DFT results

- Ga$_{6}$Sn intermetallic (space group P4/nbm): r²SCAN electron occupation of the 5p subshell per tin atom 1.9, Sn 5p-band center vs. E$_{F}$ (occupied states) -3.47 eV
- barium gallium rhodium oxide (Ba$_{5}$GaRh$_{2}$O$_{11}$) (space group Pnma): r²SCAN electron occupation of the 5p subshell per barium atom 5.9, band center ε_5p − E$_{VBM}$ of occupied Ba states -11.61 eV, electron occupation of the 4s subshell per gallium atom 0.4, band center ε_4s − E$_{VBM}$ of occupied Ga states -6.14 eV, electron occupation of the 4p subshell per gallium atom 0.8, band center ε_4p − E$_{VBM}$ of occupied Ga states -3.81 eV